W₂Fe₃P (P6₃/mmc), gap: HSE06, wavelength: 365, period: 100, width: 30, height: 150 by Meep, on PBEsol -> wire grid polariser extinction ratio (ER) at 365 nm 41.1 dB, wire-grid pass-axis transmission (365 nm) 64 %